[r2SCAN+rVV10 with HSE06 band edges] Fm-3m LiCl(100) on P212121 GeF2(100): valence band step from the substrate to the film = -0.497 eV, conduction band step from the substrate to the film = 2.25 eV
[DFT (r2SCAN)] Cu2ZnTiS4 in I-42m (remark: signs depend on the cell's orientation): piezoelectric strain constant d14 = 0.4 pC/N, piezoelectric strain constant d36 = -4.4 pC/N
[DFT (r2SCAN)] Mn4Co8GaSi3 in R-3m: modulus of rigidity (G) = 123 GPa, elastic modulus = 312 GPa, Poisson's ratio = 0.27, density ρ = 7.97 g/cm³, bulk modulus = 227 GPa, Ranganathan–Ostoja-Starzewski anisotropy index = 0.69
[r2SCAN with HSE06 band edges] zircon-type LuVO4 in I41/amd, O-site vacancy (remark: further charges may be stable): ε(+1/0) − E_v = 3.60 eV, donor ionization energy (+1/0) = 0.88 eV
[r2SCAN+U] MnPO4 in P-1: enthalpy of formation = -2.30 eV atom⁻¹
[hybrid DFT (HSE06)] Ag6IrF12 in R-3: calculated energy gap for one spin direction = 3.74 eV
[DFT (r2SCAN)] HoRhIn in P-62m: L* value = 74, CIELAB a* = 1, CIE b* = -6, CIELAB chroma C* = 6
[DFT (r2SCAN)] β-Si3N4, H-Mg pair (H_i–Mg_Si): acceptor ionization energy (0/−1) = 0.24 eV, ε(−1/−3) − E_v = 3.99 eV
[DFT (r2SCAN)] CaIrInSn in Cmc21: electronic density of states N(E_F) with SO coupling = 0.41 per eV per atom
[HSE06 with spin–orbit coupling] HgAu2F8 in P4/mcc, p-type transport: maximum S²σ/τ at 300 K = 11 ×10¹⁰ W/(m K² s), maximum S²σ/τ at 600 K = 18 ×10¹⁰ W/(m K² s), maximum S²σ/τ at 900 K = 19 ×10¹⁰ W/(m K² s)
[r2SCAN+rVV10 shifted to the HSE06 gap] Sb2Se3 in Fdd2: zero-frequency electronic refractive index = 4.83, electronic part of the relative permittivity (ε_el) = 23.4, real refractive index (589 nm) = 3.73, Δn(λ → ∞) = 2.165, birefringence at 589 nm = 1.467, direct absorption edge (α = 1 μm⁻¹) = 0.55 eV; vs experiment: Sb2Se3 (Pnma): refractive index 5.132 (at 633 nm, crystalline state, ellipsometry), electronic permittivity 13.7 (in the basal plane)
[r2SCAN+U] Co(VO)2(PO4)2·4H2O in P-1: elastic stiffness C24 = 0.1 GPa, elastic stiffness C25 = 0.2 GPa, elastic stiffness C26 = 1.4 GPa, elastic stiffness C34 = 0.2 GPa, elastic stiffness C35 = 0.2 GPa, elastic stiffness C36 = 0.0 GPa
[HSE06 with spin–orbit coupling] KBrF6 in R-3m, p-type transport: maximum S²σ/τ at 300 K = 13 ×10¹⁰ W/(m K² s), maximum S²σ/τ at 600 K = 22 ×10¹⁰ W/(m K² s), maximum S²σ/τ at 900 K = 23 ×10¹⁰ W/(m K² s)
[r2SCAN shifted to the HSE06 gap] RbTb2CuS4 in Cmcm: refractive index along the a axis at 589 nm = 2.53, refractive index along the b axis at 589 nm = 2.45, refractive index along the c axis at 589 nm = 2.60
[hybrid DFT (HSE06)] rutile SnO2, Nb-Al pair (Nb_Sn–Al_Sn): binding energy of the complex (Fermi level at the valence band maximum, positive = bound) = -0.13 eV, binding energy of the complex (Fermi level in the middle of the gap, positive = bound) = 0.52 eV, binding energy of the complex (Fermi level at the conduction band minimum, positive = bound) = 0.52 eV, binding energy of the complex (neutral defects, positive = bound) = 2.61 eV
[PBEsol+DMFT] Ti2SSeTe2 in P3m1: highest long-lived on-site d-electron moment in the paramagnetic (PM) phase = 0.101 μB, largest instantaneous d-shell magnetic moment = 1.514 μB, quasiparticle mass renormalization = 1.155
[hybrid DFT (HSE06)] Mg2SiO4 in Cmc21, Ru substituting for Mg (4-fold site), 1 in 12: substitution energy = 5.60 eV
[MN12-SX] tetragonal SiS2 in I-42d, +1% uniaxial strain along [100]: calculated lowest direct band-gap energy E_dir = 4.341 eV
[DFT (LDA)] Mg2ZnNi in P4/mmm: density of states within about 0.2 eV of the Fermi energy = 0.369 states/eV per atom
[MACE-MPA-0 (machine-learned potential)] Ta7Cr6 in R-3m: enthalpy of formation = -0.03 eV atom⁻¹
[DFT (r2SCAN)] BaIn3 in Cmcm: plasma energy ħω_p = 3.58 eV, root mean square (RMS) electron velocity on the Fermi surface = 6.13 ×10⁵ m/s, figure of merit ρ_0λ = 25.6 ×10⁻¹⁶ Ω m², ħω_p,min = 3.01 eV, ω_p,max = 4.02 eV, ρ × λ (best axis) = 20.1 ×10⁻¹⁶ Ω m²
[DFT (r2SCAN)] Tm on CdTe(001): interfacial energy σ = -2.06 J/m²
[DFT (r2SCAN)] Pr5Ru3Al2 in I213: compression modulus = 77 GPa
[r2SCAN+rVV10] C11H11ClN2O in P21: E above hull = 230 meV per atom, cohesive energy = 4.92 eV atom⁻¹, density ρ = 1.50 g/cm³
[r2SCAN+rVV10] KDyS2 in R-3m, at 300 K: lattice contribution to the thermal conductivity parallel to a = 6.3 W/m-K, LTC along the b-axis = 6.3 W/m-K, κ_ph ∥ c = 3.1 W/m-K
[DFT (r2SCAN)] CaAc2RhO6 in P21/c: minimum rhodium–oxygen bond distance d_min = 1.98 Å, minimum calcium–oxygen bond distance d_min = 2.24 Å, minimum actinium–oxygen bond distance d_min = 2.52 Å
[DFT (r2SCAN)] Ti4CN3 in Pm-3m, (210) surface, ending in Ti2CN over Ti2N2: vacuum work function = 3.27 eV
[hybrid DFT (HSE06)] Suzuki-type Na6CdCl8: calculated smallest valence-to-conduction band separation at the same k-point = 5.58 eV, density ρ = 2.45 g/cm³, energy relative to competing phases = -9 meV per atom
[DFT (r2SCAN)] Sr2PrSbO6 in P21/c: elastic stiffness C46 = 9.6 GPa
[DFT (r2SCAN)] NaBrO3 in P213 (remark: signs depend on the cell's orientation): SHG tensor component d14 = 0.43 pm/V
[DFT (r2SCAN)] Ca6Zn5Ga in Cmmm: minimum calcium–zinc bond distance d_min = 3.15 Å, minimum calcium–gallium bond distance d_min = 3.16 Å
[r2SCAN+rVV10] UTe2Br in C2/m: DOS at the Fermi level = 0.34 per eV per atom